DFT results

a (201)-oriented Mg4ZnO5 surface (space group C2/m, #12) (terminated by half a plane of Zn, with O beneath) was studied in r²SCAN, where its outer atoms move out from slab middle (Zn) equals -0.10 Å.
a (010)-oriented SrAu2Al3 surface (space group C2/m, #12) (SrAu2Al3-terminated, with SrAu2Al3 beneath) was studied in r²SCAN, where its outer atoms move out from slab middle (Sr) equals 0.07 Å.
Within r²SCAN, a (100)-oriented LaRhSi surface (space group P2_13, #198) (Si-terminated, with La beneath) is found to have an outer atoms move out from slab middle (Si) of -0.18 Å.
a (101)-oriented Al2BiSb surface (space group I-42d, #122) (terminated by half a plane of Al, with Bi beneath) was studied in r2SCAN+rVV10, where its outer atoms move out from slab middle (Al) equals -2.00 Å.
Within r²SCAN, the (001) surface of YRhGa (space group Pnma) (ending in Y over Rh) is found to have an outer atoms move out from slab middle (Y) of -0.13 Å.
Within r2SCAN+rVV10, a (0001)-oriented Y3C2 surface (space group P-3m1, #164) (Y-terminated, with C beneath) is found to have an outer atoms move out from slab middle (Y) of -0.05 Å.
Within r2SCAN+U, a (001)-oriented Y2TiVO6 surface (space group P2_1/c, #14) (terminated by half a plane of Y2O2, with 2 O, TiV, 2 O, Y2O2 and 2 O beneath) is found to have an outer atoms move out from slab middle (O) of -0.03 Å and an outer atoms move out from slab middle (Y) of -0.40 Å.
Within r²SCAN, a (110)-oriented PdAl surface (space group P2_13, #198) (Pd-terminated, with PdAl beneath) is found to have an outer atoms move out from slab middle (Pd) of -0.22 Å.
Within r²SCAN, a (100)-oriented trichromium dicarbide surface (space group Cmcm, #63) (Cr3C2-terminated, with Cr3C2 beneath) is found to have an outer atoms move out from slab middle (Cr) of -0.05 Å.
Within r²SCAN, a (101)-oriented ScNb4C4 surface (space group I4/m, #87) (Nb-terminated, with C and Nb beneath) is found to have an outer atoms move out from slab middle (Nb) of -0.17 Å.
The (11-20) surface of Mg8ZnN6 (space group P63/mcm) (ending in Mg6N3 over Mg4Zn2N6) was studied in r²SCAN, where its outer atoms move out from slab middle (Mg) equals -0.13 Å and its outer atoms move out from slab middle (N) equals -0.04 Å.
a (001)-oriented Ag6BiF12 surface (space group P-1, #2) (Ag-terminated, with F and AgF beneath) was studied in r²SCAN, where its outer atoms move out from slab middle (Ag) equals -1.28 Å.
a (101)-oriented CuMg2InS4 surface (space group I-42m, #121) (terminated by half a plane of Cu, with S beneath) was studied in r²SCAN, where its outer atoms move out from slab middle (Cu) equals -0.97 Å.
Within r²SCAN, a (110)-oriented YZr3N4 surface (space group Cmmm, #65) (terminated by half a plane of YZr, with 2 N beneath) is found to have an outer atoms move out from slab middle (Zr) of -0.36 Å and an outer atoms move out from slab middle (Y) of -0.04 Å.
The (100) surface of Ta2Si (space group Pnma) (ending in half a plane of Si over Ta) was studied in r²SCAN, where its outer atoms move out from slab middle (Si) equals -0.07 Å.
a (010)-oriented Fe5B6 surface (space group Cmmm, #65) (terminated by half a plane of Fe, with B beneath) was studied in r²SCAN, where its outer atoms move out from slab middle (Fe) equals -0.33 Å.
Within r2SCAN+rVV10, a (11-1)-oriented CrPSe3S surface (space group C2/m, #12) (Se-terminated, with Se, P and Cr beneath) is found to have an outer atoms move out from slab middle (Se) of -0.01 Å.
a (102)-oriented Sr4AlNbO8 surface (space group P2_1/c, #14) (O-terminated, with Nb beneath) was studied in r²SCAN, where its outer atoms move out from slab middle (O) equals 0.38 Å.
Within r²SCAN, a (10-10)-oriented Zr2InN MAX phase surface (terminated by half a plane of N, with Zr2In beneath) is found to have an outer atoms move out from slab middle (N) of -0.30 Å.
Within r²SCAN, a (001)-oriented BaAg surface (space group Pnma, #62) (Ag-terminated, with Ba beneath) is found to have an outer atoms move out from slab middle (Ag) of -0.38 Å.
a (100)-oriented CaAs3 surface (space group P-1, #2) (As-terminated, with Ca beneath) was studied in r²SCAN, where its outer atoms move out from slab middle (As) equals -0.17 Å.
Within r2SCAN+rVV10, a (001)-oriented InAlBi2 surface (space group I-42d, #122) (terminated by half a plane of Bi, with InAl beneath) is found to have an outer atoms move out from slab middle (Bi) of 0.06 Å.
Within r²SCAN, a (001)-oriented ZrCoP surface (space group Pnma, #62) (Co-terminated, with P beneath) is found to have an outer atoms move out from slab middle (Co) of -0.34 Å.
Within r2SCAN+rVV10, a (010)-oriented orthorhombic silicon(IV) sulfide surface (S-terminated, with Si beneath) is found to have an outer atoms move out from slab middle (S) of 0.05 Å.